When H12Ir2Sr3 in #164 is calculated with r2SCAN, the formation energy relative to the convex hull is 0.0 meV/atom, the cohesive energy (E_coh) is 3.48 eV atom⁻¹, the D_calc is 5.52 g/cm^3 and the formation enthalpy with spin-orbit coupling is -0.678 eV atom⁻¹.
When C2H8N2O3 in #33 is calculated with r2SCAN+rVV10, the formation energy relative to the convex hull is 397 meV/atom, the cohesive energy (E_coh) is 3.84 eV atom⁻¹ and the D_calc is 1.41 g/cm^3.
We ran r2SCAN on K4MnNp3O12 in #229 and found that its formation energy relative to the convex hull is 23 meV/atom, its cohesive energy (E_coh) is 5.44 eV atom⁻¹, its D_calc is 6.22 g/cm^3 and its formation enthalpy with spin-orbit coupling is -2.785 eV atom⁻¹.
We ran r2SCAN on wurtz-kesterite GeLi2Se4Zn and found that its formation energy relative to the convex hull is 0.0 meV/atom, its cohesive energy (E_coh) is 3.24 eV atom⁻¹ and its D_calc is 4.14 g/cm^3. Experiment gives it a density of 4.193 g/cm³ (monoclinic, calculated from X-ray cell).
We ran r2SCAN on AsInOSr in #186 and found that its formation energy relative to the convex hull is 1 meV/atom, its cohesive energy (E_coh) is 4.16 eV atom⁻¹ and its D_calc is 5.25 g/cm^3.
We ran r2SCAN+rVV10 on Cl6CsHoPb in #149 (remark: 4f levels left out) and found that its formation energy relative to the convex hull is 59 meV/atom, its D_calc is 3.64 g/cm^3 and its formation enthalpy with spin-orbit coupling is -2.172 eV atom⁻¹.
We ran r2SCAN+rVV10 on Cl8Ge2KY in #2 and found that its formation energy relative to the convex hull is 60 meV/atom, its cohesive energy (E_coh) is 3.72 eV atom⁻¹ and its D_calc is 2.67 g/cm^3.
When AlGeKSe3 in #11 is calculated with r2SCAN+rVV10, the formation energy relative to the convex hull is 71 meV/atom, the cohesive energy (E_coh) is 3.71 eV atom⁻¹ and the D_calc is 4.12 g/cm^3.
We ran r2SCAN on CuF4Na in #14 and found that its formation energy relative to the convex hull is 38 meV/atom, its cohesive energy (E_coh) is 3.53 eV atom⁻¹ and its D_calc is 3.69 g/cm^3.
We ran r2SCAN+rVV10 on RbCuSe4 in P212121 and found that its formation energy relative to the convex hull is 0.0 meV/atom, its cohesive energy (E_coh) is 3.12 eV atom⁻¹ and its D_calc is 4.85 g/cm^3.
When BiCuNiSe3 in #19 is calculated with r2SCAN, the formation energy relative to the convex hull is 27 meV/atom, the cohesive energy (E_coh) is 3.38 eV atom⁻¹, the D_calc is 7.22 g/cm^3 and the formation enthalpy with spin-orbit coupling is -0.278 eV atom⁻¹.
We ran r2SCAN+U on MgMnO6SiZn in #64 and found that its formation energy relative to the convex hull is 100 meV/atom and its D_calc is 4.20 g/cm^3.